Simulation summary

- LaLuO<sub>3</sub> (No. 156): SevenNet-l3i5 (machine-learned potential) unit cell volume 73.70 Å³, number of formula units Z 1
- VTi<sub>3</sub>Si<sub>2</sub>Ge<sub>2</sub> (No. 6): DFT (r2SCAN) unit cell volume (Z = 1) 119.4 Å³
- PtNi<sub>2</sub> (No. 139): EAM (force field) unit cell volume (6 atoms) 71.01 Å³, volume per atom 11.83 Å³
- Hg<sub>4</sub>BeS<sub>4</sub>Se (No. 160): DFT (r2SCAN) unit cell volume (hexagonal axes) 725.1 Å³, number of formula units Z 3
- HfNbO4 (R-3m): DFT (PBEsol) unit cell volume (hexagonal axes, 36 atoms) 369.4 Å³, volume per atom 10.26 Å³
- RbCdAs (No. 194): DFT (r2SCAN) unit cell volume (6 atoms) 193.7 Å³
- TmCoGa (No. 62): DFT (PBE) unit cell volume 205.6 Å³, number of formula units Z 4
- Si2Te3S (P1): HSE06+D3(BJ) unit cell volume 179.0 Å³, number of formula units Z 1, volume per atom 29.84 Å³
- PbGe<sub>7</sub> (No. 156): GFN1-xTB (tight binding) unit cell volume 209.5 Å³, number of formula units Z 1
- CsN<sub>3</sub> (No. 166): PET-OMAD-S (machine-learned potential) unit cell volume (hexagonal axes, 12 atoms) 323.5 Å³
- Rb<sub>2</sub>Mn<sub>3</sub>F<sub>12</sub> (No. 12): DFT (PBE) unit cell volume (34 atoms) 594.7 Å³
- AlCu (No. 166): EAM (force field) unit cell volume (hexagonal axes) 77.90 Å³, number of atoms in the cell 6
- Rb4BP2 (R-3m): r2SCAN+rVV10 unit cell volume (hexagonal axes, 21 atoms) 741.9 Å³
- SnWO<sub>3</sub> (No. 2): r2SCAN+rVV10 unit cell volume (10 atoms) 153.4 Å³, volume per atom 15.34 Å³
- skutterudite CoAs<sub>3</sub> (No. 204): DFT (r2SCAN) unit cell volume (Z = 8) 551.0 Å³
- MnPd<sub>5</sub>S (No. 123): DFT (r2SCAN) unit cell volume 106.3 Å³, number of atoms in the cell 7
- MgHg2ZnS4 (R3m): optB88-vdW unit cell volume (hexagonal axes) 575.7 Å³, number of formula units Z 3, volume per atom 23.99 Å³
- white tin (Sn): DFT (PBE) unit cell volume (4 atoms) 112.9 Å³
- La<sub>2</sub>S<sub>3</sub> (No. 167): optB88-vdW unit cell volume (hexagonal axes, Z = 6) 892.6 Å³
- luzonite-type InGa<sub>3</sub>P<sub>4</sub> (No. 215): DFT (LDA) unit cell volume 169.1 Å³, number of atoms in the cell 8
- Y<sub>4</sub>BSe<sub>3</sub> (No. 166): r2SCAN+rVV10 unit cell volume (hexagonal axes, Z = 3) 547.2 Å³, volume per atom 22.80 Å³
- Al<sub>2</sub>SeSCl<sub>2</sub> (No. 2): rVV10 unit cell volume 300.8 Å³, number of atoms in the cell 12
- CaPdAu<sub>6</sub> (No. 139): MS0 unit cell volume 279.0 Å³, number of formula units Z 2
- HoGeSi (No. 63): DFT (r2SCAN) unit cell volume 245.0 Å³, number of formula units Z 4